| Compound | Symmetry | Theory | Result | experiment |
|---|---|---|---|---|
| Mg2NiAl3 | P63/mmc | DFT-r2SCAN | energy above hull (E_hull) 23 meV/atom; cohesive energy 3.40 eV per atom; Fermi-level density of states 0.29 per eV per atom; bare electronic specific heat coefficient γ 4.14 mJ/(mol K²); crystal density 3.22 g/cc | - |
| Nb5Si2 | P4/mbm | PET-MAD, harmonic, on a structure that the potential relaxed and DFT didn't | MLIP ratio of the top to the bottom of the first phonon gap (1 if gapless) 1.15; MLIP zero-point energy E_ZPE 40.4 meV/atom; vibrational entropy at 298 K by a learned potential 193.2 J/(mol K) | - |
| Nb2RuGa3 | P63/mmc | DFT-r2SCAN | energy above hull (E_hull) 43 meV/atom; cohesive energy 5.03 eV per atom; Fermi-level density of states 0.69 per eV per atom; bare electronic specific heat coefficient γ 9.78 mJ/(mol K²); crystal density 9.00 g/cc | - |
| tetragonal zircon BiVO4 | I41/amd | PET-OMAD-S (machine-learned potential) | entropy at 298.15 K 145.92 J/(mol K) | - |
| beta-Ga2O3 | C2/m | r²SCAN, harmonic, at constant volume | harmonic vibrational heat capacity at 298 K calculated with r2SCAN 91.0 J/(mol K) | heat capacity = 92.15 J/(mol K) (298.15 K) |
| MgZrCo4 | F-43m | DFT-r2SCAN | energy above hull (E_hull) 7 meV/atom; cohesive energy 4.53 eV per atom; Fermi-level density of states 1.24 per eV per atom; bare electronic specific heat coefficient γ 17.52 mJ/(mol K²); crystal density 7.20 g/cc | - |
| LaRh3Cu2 | P6/mmm | DFT-r2SCAN | energy above hull (E_hull) 17 meV/atom; cohesive energy 5.03 eV per atom; Fermi-level density of states 0.72 per eV per atom; bare electronic specific heat coefficient γ 10.14 mJ/(mol K²); crystal density 9.63 g/cc | - |
| TaNb2Ru | P4/mmm | DFT-r2SCAN | energy above hull (E_hull) 58 meV/atom; cohesive energy 7.00 eV per atom; Fermi-level density of states 0.46 per eV per atom; bare electronic specific heat coefficient γ 4.32 mJ/(mol K²); crystal density 11.61 g/cc; SOC-corrected formation energy -0.224 eV per atom | - |
| SnHfO3 | P21/m | PET-OMAD-S (machine-learned potential) | frequency of the lowest Γ-point optical mode (negative values denote imaginary frequencies) 71.22 cm⁻¹; α_V/3 (300 K) 9.585 ppm/°C; Grüneisen parameter at room temperature 1.043; constant-pressure heat capacity (Cp) at room temperature 101.70 J/(mol K); entropy at 298.15 K 114.40 J/(mol K) | - |
| Ca2AgAu3Zn4 | P-4m2 | DFT-r2SCAN | energy above hull (E_hull) 26 meV/atom; cohesive energy 2.79 eV per atom; Fermi-level density of states 0.39 per eV per atom; bare electronic specific heat coefficient γ 9.2 mJ/(mol K²); crystal density 8.70 g/cc; SOC-corrected formation energy -0.481 eV per atom | - |
| TlU2Se6 | Immm | r²SCAN+rVV10 | energy above hull (E_hull) 0.0 meV/atom; cohesive energy 4.55 eV per atom; Fermi-level density of states 0.14 per eV per atom; bare electronic specific heat coefficient γ 2.88 mJ/(mol K²); crystal density 7.87 g/cc; SOC-corrected formation energy -1.140 eV per atom | - |
| TiGe | Pnma | r²SCAN+DMFT at 600 K with a fixed double counting | minimum of the magnetic-ion character at the VBM and at the CBM (DMFT, 0 if gapless or if the gap is set by a wide band) 0.00 %; electronic heat capacity coefficient by DMFT 1.126 mJ/(mol K²) | - |